Simulation summary

When TaNiB3 (Cmcm) is calculated with DFT (r2SCAN), the ωp is 3.78 eV, the square root of the mean-square Fermi velocity is 3.40 ×10⁵ m/s, the ρλ is 15.2 ×10⁻¹⁶ Ω m², the minimum plasma frequency is 3.50 eV, the largest intraband plasma frequency is 3.99 eV and the figure of merit ρλ along the optimal transport axis is 14.5 ×10⁻¹⁶ Ω m². We ran DFT (r2SCAN) on tetragonal Au₄PdBa₅ (P4/mmm) and found that its ωp is 4.47 eV, its square root of the mean-square Fermi velocity is 5.74 ×10⁵ m/s, its ρλ is 15.2 ×10⁻¹⁶ Ω m², its minimum plasma frequency is 4.21 eV, its largest intraband plasma frequency is 4.59 eV and its figure of merit ρλ along the optimal transport axis is 14.1 ×10⁻¹⁶ Ω m². We ran DFT (r2SCAN) on hexagonal AuZr₄C₃ (P6₃/mmc) and found that its ωp is 3.27 eV, its square root of the mean-square Fermi velocity is 3.84 ×10⁵ m/s, its ρλ is 20.3 ×10⁻¹⁶ Ω m², its minimum plasma frequency is 2.62 eV, its largest intraband plasma frequency is 3.55 eV and its figure of merit ρλ along the optimal transport axis is 17.8 ×10⁻¹⁶ Ω m². When orthorhombic Pt₆Ca₂GeAs (Pmmn) is calculated with DFT (r2SCAN), the ωp is 3.53 eV, the square root of the mean-square Fermi velocity is 4.47 ×10⁵ m/s, the ρλ is 19.9 ×10⁻¹⁶ Ω m², the minimum plasma frequency is 3.24 eV, the largest intraband plasma frequency is 3.95 eV and the figure of merit ρλ along the optimal transport axis is 17.0 ×10⁻¹⁶ Ω m². When trigonal Co₂Yb₃H₁₂ (P-3m1) is calculated with DFT (r2SCAN), the ωp is 0.90 eV, the square root of the mean-square Fermi velocity is 0.76 ×10⁵ m/s, the ρλ is 75.8 ×10⁻¹⁶ Ω m², the minimum plasma frequency is 0.82 eV, the largest intraband plasma frequency is 0.93 eV and the figure of merit ρλ along the optimal transport axis is 67.2 ×10⁻¹⁶ Ω m². When monoclinic NiAg₂O₂ (C2/m) is calculated with DFT (r2SCAN), the ωp is 3.40 eV, the square root of the mean-square Fermi velocity is 3.98 ×10⁵ m/s, the ρλ is 19.8 ×10⁻¹⁶ Ω m², the minimum plasma frequency is 2.20 eV, the largest intraband plasma frequency is 3.86 eV and the figure of merit ρλ along the optimal transport axis is 14.2 ×10⁻¹⁶ Ω m². When orthorhombic SnY₃S₆ (Cmc2₁) is calculated with DFT (r2SCAN), the ωp is 1.10 eV, the square root of the mean-square Fermi velocity is 2.93 ×10⁵ m/s, the ρλ is 136 ×10⁻¹⁶ Ω m², the minimum plasma frequency is 0.20 eV, the largest intraband plasma frequency is 1.89 eV and the figure of merit ρλ along the optimal transport axis is 48.0 ×10⁻¹⁶ Ω m². We ran DFT (r2SCAN) on tetragonal Rh₂MgSc (P4/mmm) and found that its ωp is 5.58 eV, its square root of the mean-square Fermi velocity is 7.26 ×10⁵ m/s, its ρλ is 11.8 ×10⁻¹⁶ Ω m², its minimum plasma frequency is 5.45 eV, its largest intraband plasma frequency is 5.65 eV and its figure of merit ρλ along the optimal transport axis is 11.7 ×10⁻¹⁶ Ω m². When NbTeSe4 (C2/c) is calculated with r2SCAN+rVV10, the ωp is 1.86 eV, the square root of the mean-square Fermi velocity is 2.95 ×10⁵ m/s, the ρλ is 49.6 ×10⁻¹⁶ Ω m², the minimum plasma frequency is 1.18 eV, the largest intraband plasma frequency is 2.72 eV and the figure of merit ρλ along the optimal transport axis is 26.8 ×10⁻¹⁶ Ω m². We ran DFT (r2SCAN) on orthorhombic Zn₈Co₃Sc₃ (Immm) and found that its ωp is 3.28 eV, its square root of the mean-square Fermi velocity is 3.54 ×10⁵ m/s, its ρλ is 18.4 ×10⁻¹⁶ Ω m², its minimum plasma frequency is 2.77 eV, its largest intraband plasma frequency is 3.71 eV and its figure of merit ρλ along the optimal transport axis is 15.0 ×10⁻¹⁶ Ω m². When tetragonal AlIr₅Ti₄ (P4/mmm) is calculated with DFT (r2SCAN), the ωp is 4.92 eV, the square root of the mean-square Fermi velocity is 3.57 ×10⁵ m/s, the ρλ is 7.97 ×10⁻¹⁶ Ω m², the minimum plasma frequency is 1.57 eV, the largest intraband plasma frequency is 5.92 eV and the figure of merit ρλ along the optimal transport axis is 5.63 ×10⁻¹⁶ Ω m². We ran DFT (r2SCAN) on orthorhombic Zn₃CuCa₂ (Fmmm) and found that its ωp is 5.82 eV, its square root of the mean-square Fermi velocity is 7.30 ×10⁵ m/s, its ρλ is 11.7 ×10⁻¹⁶ Ω m², its minimum plasma frequency is 5.48 eV, its largest intraband plasma frequency is 6.05 eV and its figure of merit ρλ along the optimal transport axis is 10.8 ×10⁻¹⁶ Ω m². We ran DFT (r2SCAN) on monoclinic VTi₄N₅ (C2/m) and found that its ωp is 3.06 eV, its square root of the mean-square Fermi velocity is 3.16 ×10⁵ m/s, its ρλ is 18.1 ×10⁻¹⁶ Ω m², its minimum plasma frequency is 2.68 eV, its largest intraband plasma frequency is 3.41 eV and its figure of merit ρλ along the optimal transport axis is 15.2 ×10⁻¹⁶ Ω m². When rhombohedral ZnAuPtY (R3m) is calculated with DFT (r2SCAN), the ωp is 5.85 eV, the square root of the mean-square Fermi velocity is 7.42 ×10⁵ m/s, the ρλ is 11.6 ×10⁻¹⁶ Ω m², the minimum plasma frequency is 4.15 eV, the largest intraband plasma frequency is 6.53 eV and the figure of merit ρλ along the optimal transport axis is 9.70 ×10⁻¹⁶ Ω m². We ran DFT (r2SCAN) on orthorhombic ZnPtEr (Pnma) and found that its ωp is 4.21 eV, its square root of the mean-square Fermi velocity is 5.47 ×10⁵ m/s, its ρλ is 16.4 ×10⁻¹⁶ Ω m², its minimum plasma frequency is 3.09 eV, its largest intraband plasma frequency is 4.95 eV and its figure of merit ρλ along the optimal transport axis is 11.2 ×10⁻¹⁶ Ω m². We ran DFT (r2SCAN) on tetragonal In₂Ag₂Ba (I4/mmm) and found that its ωp is 5.25 eV, its square root of the mean-square Fermi velocity is 7.07 ×10⁵ m/s, its ρλ is 13.6 ×10⁻¹⁶ Ω m², its minimum plasma frequency is 3.75 eV, its largest intraband plasma frequency is 5.86 eV and its figure of merit ρλ along the optimal transport axis is 10.9 ×10⁻¹⁶ Ω m². When tetragonal Al₃Ru₄B₂ (P4/mmm) is calculated with DFT (r2SCAN), the ωp is 3.31 eV, the square root of the mean-square Fermi velocity is 4.50 ×10⁵ m/s, the ρλ is 22.2 ×10⁻¹⁶ Ω m², the minimum plasma frequency is 2.79 eV, the largest intraband plasma frequency is 4.15 eV and the figure of merit ρλ along the optimal transport axis is 13.9 ×10⁻¹⁶ Ω m². We ran DFT (r2SCAN) on tetragonal WNb₅Ta₄ (P4/mmm) and found that its ωp is 7.69 eV, its square root of the mean-square Fermi velocity is 5.77 ×10⁵ m/s, its ρλ is 5.13 ×10⁻¹⁶ Ω m², its minimum plasma frequency is 6.51 eV, its largest intraband plasma frequency is 8.22 eV and its figure of merit ρλ along the optimal transport axis is 4.42 ×10⁻¹⁶ Ω m². We ran DFT (r2SCAN) on orthorhombic In₃Fe₂Sr (Cmcm) and found that its ωp is 1.82 eV, its square root of the mean-square Fermi velocity is 2.40 ×10⁵ m/s, its ρλ is 40.4 ×10⁻¹⁶ Ω m², its minimum plasma frequency is 0.90 eV, its largest intraband plasma frequency is 2.71 eV and its figure of merit ρλ along the optimal transport axis is 19.1 ×10⁻¹⁶ Ω m². When monoclinic Ir₂Rh₅Co₂ (C2/m) is calculated with DFT (r2SCAN), the ωp is 3.05 eV, the square root of the mean-square Fermi velocity is 2.10 ×10⁵ m/s, the ρλ is 12.2 ×10⁻¹⁶ Ω m², the minimum plasma frequency is 2.83 eV, the largest intraband plasma frequency is 3.19 eV and the figure of merit ρλ along the optimal transport axis is 11.3 ×10⁻¹⁶ Ω m². We ran DFT (r2SCAN) on monoclinic Pt₂NiCoLa₈ (P2/m) and found that its ωp is 2.16 eV, its square root of the mean-square Fermi velocity is 2.72 ×10⁵ m/s, its ρλ is 31.7 ×10⁻¹⁶ Ω m², its minimum plasma frequency is 1.87 eV, its largest intraband plasma frequency is 2.56 eV and its figure of merit ρλ along the optimal transport axis is 24.4 ×10⁻¹⁶ Ω m². We ran DFT (r2SCAN) on monoclinic Pd₇Ca₃Ge₄ (C2/m) and found that its ωp is 3.10 eV, its square root of the mean-square Fermi velocity is 3.88 ×10⁵ m/s, its ρλ is 21.9 ×10⁻¹⁶ Ω m², its minimum plasma frequency is 2.75 eV, its largest intraband plasma frequency is 3.58 eV and its figure of merit ρλ along the optimal transport axis is 17.3 ×10⁻¹⁶ Ω m². We ran DFT (r2SCAN) on tetragonal AlFeCuS₄ (P4₁22) and found that its ωp is 0.34 eV, its square root of the mean-square Fermi velocity is 1.24 ×10⁵ m/s, its ρλ is 587 ×10⁻¹⁶ Ω m², its minimum plasma frequency is 0.32 eV, its largest intraband plasma frequency is 0.38 eV and its figure of merit ρλ along the optimal transport axis is 476 ×10⁻¹⁶ Ω m². We ran DFT (r2SCAN) on Ti6Pd5Pt (Cmmm) and found that its ωp is 4.70 eV, its square root of the mean-square Fermi velocity is 4.04 ×10⁵ m/s, its ρλ is 9.52 ×10⁻¹⁶ Ω m², its minimum plasma frequency is 4.36 eV, its largest intraband plasma frequency is 5.32 eV and its figure of merit ρλ along the optimal transport axis is 7.77 ×10⁻¹⁶ Ω m². We ran DFT (r2SCAN) on tetragonal AuPd₉Nb₂ (P4/mmm) and found that its ωp is 2.97 eV, its square root of the mean-square Fermi velocity is 4.67 ×10⁵ m/s, its ρλ is 29.4 ×10⁻¹⁶ Ω m², its minimum plasma frequency is 2.03 eV, its largest intraband plasma frequency is 3.34 eV and its figure of merit ρλ along the optimal transport axis is 23.2 ×10⁻¹⁶ Ω m². We ran DFT (r2SCAN) on tetragonal AuCu₂Zr₂ (P4/mbm) and found that its ωp is 3.55 eV, its square root of the mean-square Fermi velocity is 3.00 ×10⁵ m/s, its ρλ is 12.3 ×10⁻¹⁶ Ω m², its minimum plasma frequency is 2.54 eV, its largest intraband plasma frequency is 4.99 eV and its figure of merit ρλ along the optimal transport axis is 6.42 ×10⁻¹⁶ Ω m². We ran DFT (r2SCAN) on rhombohedral RhNi₂CoSc₄ (R-3m) and found that its ωp is 4.54 eV, its square root of the mean-square Fermi velocity is 4.32 ×10⁵ m/s, its ρλ is 12.0 ×10⁻¹⁶ Ω m², its minimum plasma frequency is 4.53 eV, its largest intraband plasma frequency is 4.54 eV and its figure of merit ρλ along the optimal transport axis is 11.9 ×10⁻¹⁶ Ω m². When tetragonal Zn₄Rh₅Si (P4/mmm) is calculated with DFT (r2SCAN), the ωp is 5.15 eV, the square root of the mean-square Fermi velocity is 6.70 ×10⁵ m/s, the ρλ is 12.8 ×10⁻¹⁶ Ω m², the minimum plasma frequency is 3.73 eV, the largest intraband plasma frequency is 5.73 eV and the figure of merit ρλ along the optimal transport axis is 10.3 ×10⁻¹⁶ Ω m². We ran r2SCAN+U on triclinic Ti₄Am₃YO₁₂ (P1) and found that its ωp is 0.19 eV, its square root of the mean-square Fermi velocity is 0.74 ×10⁵ m/s, its minimum plasma frequency is 0.15 eV, its largest intraband plasma frequency is 0.24 eV, its figure of merit ρλ along the optimal transport axis is 778 ×10⁻¹⁶ Ω m² and its degree of spin polarization of the current is 83 %. We ran DFT (r2SCAN) on Ir2B3 (C2/m) and found that its ωp is 3.77 eV, its square root of the mean-square Fermi velocity is 4.28 ×10⁵ m/s, its ρλ is 15.8 ×10⁻¹⁶ Ω m², its minimum plasma frequency is 3.10 eV, its largest intraband plasma frequency is 4.45 eV and its figure of merit ρλ along the optimal transport axis is 11.8 ×10⁻¹⁶ Ω m². We ran DFT (r2SCAN) on rhombohedral InPd₃Sr₂ (R-3m) and found that its ωp is 3.89 eV, its square root of the mean-square Fermi velocity is 5.48 ×10⁵ m/s, its ρλ is 18.8 ×10⁻¹⁶ Ω m², its minimum plasma frequency is 3.75 eV, its largest intraband plasma frequency is 4.17 eV and its figure of merit ρλ along the optimal transport axis is 15.6 ×10⁻¹⁶ Ω m². When orthorhombic Rh₆Ni₅Cr (Cmmm) is calculated with DFT (r2SCAN), the ωp is 5.39 eV, the square root of the mean-square Fermi velocity is 3.84 ×10⁵ m/s, the ρλ is 7.34 ×10⁻¹⁶ Ω m², the minimum plasma frequency is 5.11 eV, the largest intraband plasma frequency is 5.61 eV and the figure of merit ρλ along the optimal transport axis is 6.89 ×10⁻¹⁶ Ω m².